DFT results

HSE06 hybrid DFT run on cubic FeSi2 (Fm-3m), under biaxial strain of +1% in the (111) plane finished: lowest optical phonon at the zone centre (negative if imaginary) = 280.4 cm⁻¹
r2SCAN meta-GGA run on LuAgTeSe (P2/m) finished: hole mass (harmonic mean over directions) = 0.236 m_e